r2SCAN run on SnSbAsO6 (P312, no. 149) finished: crystal density = 5.680 g/cm³, avg. NN distance rNN = 1.941 Å, unit-cell parameter a = 5.106 Å, unit-cell edge length c = 5.328 Å, Sb-site bond length averaged over the 6 nearest neighbours = 1.991 Å